First-principles data

compound, symmetry, system, functional, result
L12 TiIr3, Pm-3m, at 8 GPa, PBEsol+DMFT, electronic heat capacity coefficient γ 6.692 mJ/(mol K²)
Y3PtGa3, C2/m, -, r2SCAN, energy above hull 14 meV/atom; cohesive energy 4.73 eV/atom; states at Fermi level 0.47 per eV per atom; unenhanced Sommerfeld coefficient 7.70 mJ/(mol K²); density 7.21 g/cm³; formation energy with spin-orbit coupling -0.936 eV/atom
BaGd2O4, Pnma, temperature: 900, "self-consistent phonons (a learned potential corrected by r2SCAN, on DFT's structure as the potential relaxed it when warm)", "vibrational entropy at 900 K by SCPH in a potential corrected to r2SCAN 364.7 J/(mol K); temperature from which it is stable by SCPH in a potential corrected to r2SCAN 0.0 K; anharmonicity σ, without zero-point motion, at 900 K by SCPH in a potential corrected to r2SCAN 0.37"
Ni2PtSe4, Fd-3m, -, r2SCAN, energy above hull 73 meV/atom; cohesive energy 3.91 eV/atom; states at Fermi level 0.48 per eV per atom; unenhanced Sommerfeld coefficient 7.91 mJ/(mol K²); density 8.01 g/cm³; formation energy with spin-orbit coupling -0.313 eV/atom
YbCu4Ag, F-43m, -, r2SCAN, vibrational entropy (50 K) 25.2 J/(mol K); vibrational entropy (100 K) 82.8 J/(mol K); vibrational entropy (200 K) 169.2 J/(mol K); vibrational entropy (298 K) 225.6 J/(mol K); vibrational entropy (600 K) 328.2 J/(mol K); vibrational entropy (1000 K) 403.8 J/(mol K)
Ba2AgZn3Sn4, P-4m2, -, r2SCAN, energy above hull 7 meV/atom; cohesive energy 2.89 eV/atom; states at Fermi level 0.28 per eV per atom; unenhanced Sommerfeld coefficient 6.5 mJ/(mol K²); density 6.76 g/cm³; formation energy with spin-orbit coupling -0.452 eV/atom
TaCo2Ni, I-4m2, -, PBEsol+DMFT, electronic heat capacity coefficient γ 36.484 mJ/(mol K²)
HfGeTe, P4/nmm, -, PET-OMAD-S (machine-learned potential), lowest optical phonon at the zone centre (negative if imaginary) 78.74 cm⁻¹; mean linear thermal expansion coefficient at 300 K 10.72 10⁻⁶/K; mean Grüneisen parameter at 300 K 1.643; heat capacity at constant pressure at 300 K 73.23 J/(mol K); entropy at 298.15 K 112.53 J/(mol K)